[r2SCAN, from the Fermi surface] MoSi [P4/nmm]: mean plasma frequency = 3.82 eV
[r2SCAN+rVV10, from the Fermi surface] TaNbSe3 [P21/m]: mean plasma frequency = 1.96 eV
[r2SCAN+rVV10, from the Fermi surface] Ga2SnBi2 [I4/mmm]: mean plasma frequency = 7.65 eV